- L12 Cu₃Al: HSE06 cell volume (Z = 1) 49.89 Å³
- monoclinic CI₃F₃Si [C2/m]: r2SCAN+D3(BJ) unit-cell volume (32 atoms) 937.5 Å³
- Hf3P2S3 [P-62m]: r2SCAN cell volume (8 atoms) 155.6 Å³
- monoclinic tin sesquioxide [C2/m]: r2SCAN+rVV10 cell volume (Z = 4) 313.0 Å³
- Sr3Ge2As4 [P21/c]: r2SCAN+rVV10 volume of the conventional unit cell (36 atoms) 977.4 Å³
- orthorhombic LuBaLiSe₃ [Cmcm]: r2SCAN+rVV10 conventional cell volume (24 atoms) 608.2 Å³
- monoclinic In₅Ta₂Hf₄ [C2/c]: SevenNet-0 (machine-learned potential) unit-cell volume (44 atoms) 966.3 Å³, volume per atom 21.96 Å³
- monoclinic RbFrSe₄ [C2/m]: r2SCAN (remark: doubtful: it relaxed to a cell whose proportions differ from the given one's by over 8%) conventional cell volume 430.4 Å³, number of formula units Z 2, volume per atom 35.86 Å³
- Ti6O [P-31m]: SevenNet-l3i5 (machine-learned potential) unit cell volume (7 atoms) 107.5 Å³
- TaMo6Cr [Cmmm]: PBEsol unit cell volume (Z = 2) 242.1 Å³
- tetragonal V₃NbPt₄ [I4/mmm]: optPBE-vdW volume of the conventional unit cell (16 atoms) 239.6 Å³
- body-centered cubic silver: PBEsol volume of the conventional unit cell (2 atoms) 33.52 Å³, volume per atom 16.76 Å³
- rhombohedral AlCo₃ZrY [R3m]: vdW-DF-cx unit-cell volume (hexagonal axes, Z = 3) 264.8 Å³
- orthorhombic V₁₀SrO₁₅ [Cmce]: PBEsol unit cell volume (104 atoms) 1013 Å³, volume per atom 9.736 Å³
- tetragonal ZnRu₃V₂ [P4/mmm]: r2SCAN+rVV10 unit cell volume (6 atoms) 79.92 Å³
- trigonal MoAl₅N₄ [P3m1]: r2SCAN cell volume (10 atoms) 117.2 Å³